Computed values

Compound, Symmetry, System, Theory, δ(Sn) relative to CaSnO3 or SnO2 [mm/s], QS(Sn) [mm/s], Electric field gradient V_zz at Sn [×10²¹ V/m²], Electric field gradient asymmetry η at the tin nucleus
Pa2SnS6, C2/c, 119Sn Mössbauer spectrum, r2SCAN+rVV10, 3.86, -0.36, 4.31, 0.02